Computed values

DFT-r2SCAN predicts that CaPd3In2 (P63/mmc) has a one-dimensional rms displacement of Ca atoms at 0 K of 0.052 angstrom, a one-dimensional rms displacement of Pd atoms at 0 K of 0.041 angstrom and a one-dimensional rms displacement of In atoms at 0 K of 0.039 angstrom.
r²SCAN+U and HSE06 predicts that La2TiVO6 (P21/c) has an ωLO,max of 662 1/cm.
DFT-r2SCAN gives C14 Laves phase KPb2 a principal component of the electric field gradient at the potassium site of -0.02 ×10²¹ V/m².
DFT-HSE06 gives Li2CaMgBrCl5 (P1) a theoretical E_gap of 6.48 eV.